Calculated properties

Crystal, Symmetry, Case, Functional, Remark, Result
monoclinic wolframite scandium niobate, -, -, r2SCAN, -, elongation of the equilibrium shape 1.22; flatness of the equilibrium shape 1.2; share of the equilibrium shape on its main form of face 23 %; mean surface energy of the equilibrium shape 1.155 J/m²; formation energy of a 5 nm particle -3.252 eV per atom; sphericity of the equilibrium shape 0.93
Sr2AlGeAs, P21/m, -, r2SCAN+rVV10 shifted to the HSE06 gap, -, refractive index at 589 nm (at 31° from a) 3.52; refractive index at 589 nm (along b) 3.73; refractive index at 589 nm (at 14° from c) 3.63
orthorhombic PdSr3Ba2, Immm, -, MACE-MPA-0 (machine-learned potential), -, shear modulus (Hill average) 7.61 GPa; Young's modulus (Hill average) 19.35 GPa; Poisson's ratio (Hill average) 0.272; longitudinal speed of sound in a polycrystal 2.612 km/s; transverse speed of sound in a polycrystal 1.462 km/s; elastic Debye temperature 131.4 K
monoclinic C4H12Br4CuN2, C2/c, -, r2SCAN+rVV10, -, electron density of states mass 21 m_e; effective density of conduction states at 300 K 2.4e+21 per cm³; distance to the next conduction band of its spin 3.72 eV; hole mass 7.8 m_e; hole density of states mass 9.6 m_e; effective density of valence states at 300 K 7.4e+20 per cm³
TiMnPtAl, F-43m, -, r2SCAN, -, electron density of states mass 2.2 m_e; effective density of conduction states at 300 K 8.2e+19 per cm³; distance to the next conduction band 0.15 eV; hole mass 0.66 m_e; hole density of states mass 1.3 m_e; effective density of valence states at 300 K 3.6e+19 per cm³
orthorhombic Al2Sr2O5, Ima2, O self-interstitial (O_i), DD-RSH-CAM, further charges may be stable, transition level above valence band (-1/-2) 2.35 eV; transition level below conduction band (-1/-2) 3.96 eV
glassy 29.2Al2O3-46.2SiO2-19.2Ta2O5-5.4Y2O3 (mol%), -, -, r2SCAN, a learned potential made the glass, formation energy -3.044 eV/atom
tetragonal Sr4SbAsO, I4mm, N dopant on an O site (N_O), r2SCAN+rVV10 with HSE06 band edges, further charges may be stable, transition level above valence band (0/-1) 0.31 eV; transition level below conduction band (0/-1) 1.44 eV
hexagonal dipotassium diselenide (KSe), P-62m, "Ca dopant on a K site (Ca_K) (site 1 of 2), substitution level 1/18", r2SCAN, doubtful, substitution energy -1.28 eV
orthorhombic Cu2Ba3O4Cl2, Pmma, -, r2SCAN, -, theoretical least direct gap 1.29 eV
(110)-oriented orthorhombic Y4CN surface, Imma, 7.5 Å thin film, HSE06, -, work function 2.42 eV
YbPuO4, R-3m, -, r2SCAN+U, -, "electrons per atom (filled shells, Yb 5d) 1.1; band centre from the valence band top (filled shells, Yb 5d) -3.34 eV; electrons per atom (filled shells, Yb 4f) 13.1; band centre from the valence band top (filled shells, Yb 4f) -1.48 eV; electrons per atom (filled shells, Pu 6d) 1.4; band centre from the valence band top (filled shells, Pu 6d) -3.87 eV"